First-principles data

r²SCAN+U run on SrMo3(BO3)4 (P1) finished: me* (3° from [110]) = 20 mₑ
DFT-HSE06 run on Ba5AuP2O (Cmc21) finished: calculated electronic band gap = 0.0 eV
DFT-r2SCAN run on uranium diarsenide (Pnma, no. 62) finished: orbital-resolved DOS at EF for U 6d (eV⁻¹ per U atom) = 0.091, orbital-resolved DOS at EF for U 5f (eV⁻¹ per U atom) = 0.76, orbital-resolved DOS at EF for As 4s (eV⁻¹ per As atom) = 0.010, orbital-resolved DOS at EF for As 4p (eV⁻¹ per As atom) = 0.10
r²SCAN+rVV10 run on BaLaCuTe3 (Cmcm, no. 63) finished: distance to the convex hull = 0.0 meV atom⁻¹, atomisation energy per atom = 4.54 eV atom⁻¹, mass per unit volume = 6.04 g/cm³, E_form (SOC) = -1.520 eV atom⁻¹